Calculated properties

Calculations on FeTe2O5 (space group Pna2_1) with HSE06 yield a calculated bandgap of 2.3 eV.

Calculations on HfZrIr (space group Pnma) with r2SCAN yield a Zr quadrupolar coupling magnitude of 16.5 MHz and a highest NQR transition frequency for Zr of 4.87 MHz.

Calculations on Ti6C3O2 (space group C2/m) with r2SCAN yield a density of 4.98 g/cc, an energy above the convex hull of competing phases of -40 meV atom⁻¹, a cohesion energy of 6.83 eV/atom and an electronic density of states at the Fermi level N(E_F) of 0.31 per eV per atom.

Calculations on Hf4Zr5 (space group I4/mmm) with r2SCAN yield a σ_abs/V for a small spherical nanoparticle in water at λ = 400–700 nm of 17 μm²/μm³ and a σ_abs/V for a small spherical nanoparticle in water at λ = 700–1350 nm of 5.1 μm²/μm³.

With r2SCAN, we obtain for LaNdOs2P2O2 (space group P4mm) a N(E_F) including spin-orbit coupling of 0.17 per eV per atom.

Calculations on WB2 (0001) deposited on CaZn2As2 (0001) with r2SCAN+rVV10 yield a minimum distance across the interface d_min of 2.56 Å and an interfacial dipole energy of 0.89 eV.

Calculations on Bi6CrO12 (space group R-3) with r2SCAN shifted to the HSE06 gap yield a static refractive index n(0) of 3.15, an optical dielectric constant of 9.94, a zero-frequency electronic birefringence Δn(0) of 0.402, a Δn(589 nm) of 2.156 and a direct optical absorption onset E_onset at 1 μm⁻¹ of 1.40 eV.

With r2SCAN+rVV10, we obtain for tetragonal GeS2 (space group I-42d) a density of 3.25 g/cc, an energy above the convex hull of competing phases of -118 meV atom⁻¹ and a cohesion energy of 3.80 eV/atom. As measured, GeS2 (phase not stated) has a density of 3.01 g/cm³ and a cohesive energy of 3.63 eV per atom (heats of formation).

Calculations on Ti3MoIr (space group Cmcm) with PBEsol yield a density of 9.52 g/cc, an energy above the convex hull of competing phases of -8 meV atom⁻¹ and an electronic density of states at the Fermi level N(E_F) of 1.04 per eV per atom.

With r2SCAN+rVV10, we obtain for C6H10MnN8O (space group P-1) a calculated lowest direct bandgap of 1.25 eV.

Calculations on C11H15N3O2 (space group C2/c) with r2SCAN+rVV10 yield an electron DOS mass m_de of 8.2 m_e, a conduction band effective density of states N_c at room temperature of 5.9e+20 per cm³, a gap to the next-higher conduction band of 0.33 eV, a hole effective mass m_h* of 2.6 m_e, a DOS effective mass m*_DOS (holes) of 2.4 m_e and an effective density of states at the valence band edge at room temperature of 9.6e+19 per cm³.

With HSE06, we obtain for Ti3Si2Ge4 (space group C2) an electronic DOS in a window of about ±0.4 eV centered on the Fermi energy of 0.329 states/eV per atom and an alloy formation enthalpy from the P6222 parent compounds TiSi2 and TiGe2 of 18.51 meV atom⁻¹.